Within r2SCAN+rVV10, Cs3InSb2 (#72) is found to have a volume of the conventional unit cell (Z = 4) of 1107 Å³. Within GGA-PBE, AlGa3N2AsP (#8) is found to have a volume of the conventional unit cell (Z = 2) of 257.6 Å³. Y2AlGaO6 (R3) was studied in MACE-MPA-0 (machine-learned potential), where its volume of the conventional unit cell (hexagonal axes) equals 362.9 Å³, its number of formula units Z equals 3 and its volume per atom equals 12.10 Å³. Within r2SCAN+D3(BJ), ordered InP0.25As0.5Sb0.25 (#115) is found to have a volume of the conventional unit cell (8 atoms) of 231.2 Å³ and a volume per atom of 28.90 Å³. NiFeV4O12 (#2) was studied in r²SCAN, where its volume of the conventional unit cell equals 200.5 Å³ and its number of formula units Z equals 1. Cs2K2HgSb2 (#166) was studied in HSE, where its volume of the conventional unit cell (hexagonal axes, Z = 3) equals 1076 Å³. Tl2Cd7Te10 (#5) was studied in r2SCAN+rVV10, where its volume of the conventional unit cell (38 atoms) equals 1338 Å³. Within PBE+D3, Sr2Hg4TlIn (#166) is found to have a volume of the conventional unit cell (hexagonal axes) of 661.7 Å³ and a number of atoms in the cell of 24. TaSbO5 (#11) was studied in r²SCAN, where its volume of the conventional unit cell (28 atoms) equals 486.4 Å³ and its volume per atom equals 17.37 Å³. ordered Hg0.5Zn0.5Se (#156) was studied in Stillinger-Weber (force field), where its volume of the conventional unit cell (4 atoms) equals 101.1 Å³ and its volume per atom equals 25.27 Å³. KCuNiF6 (P4/nmm) was studied in r²SCAN, where its volume of the conventional unit cell (Z = 2) equals 230.4 Å³. Within GGA-PBEsol, HfTaZr (Imma) is found to have a volume of the conventional unit cell (Z = 4) of 248.4 Å³ and a volume per atom of 20.70 Å³.